(107)-oriented tetragonal BaPb2Bi2 surface (I4/mmm, No. 139) by r2SCAN+rVV10 -> E_surf 0.5 J/m^2
orthorhombic La3PS2 (Immm, No. 71) by SevenNet-l3i5 (machine-learned potential) -> lowest zone-center optical phonon frequency (negative if imaginary) 76.73 cm⁻¹
K3LiPd2O6 (C2/m) by r2SCAN -> theoretical minimum direct band gap 1.78 eV
tetradymite-type Sb2SeTe2, ε_biax = -3% in the (11-20) plane, all other strains zero by SCAN+rVV10 -> energy difference ΔE with respect to the unstrained lattice 15.55 meV atom⁻¹, avg. in-plane stress (+ = tension) -2.903 GPa
Y2GeTe4 (C2/m) by r2SCAN+rVV10 shifted to the HSE06 gap -> refractive index at 589 nm for light polarized nearly perpendicular to the ab plane 4.10, n (λ = 589 nm, E at 6° to a) 5.26, n (E ∥ b, λ = 589 nm) 5.41
trigonal La2Au6Zn (P-3m1, No. 164) by r2SCAN -> Zn 3d orbital occupancy per atom 10, EF-referenced center of mass of the occupied Zn 3d partial DOS -7.48 eV
F-43m AlAs(110) with an I-42d CuInSe2(110) overlayer by HSE06 -> valence band lineup (film measured from the substrate) 0.18 eV
tetragonal In2ZnSnSe4 (I-42m, No. 121) by PBEsol -> volume per atom 25 Å^3/atom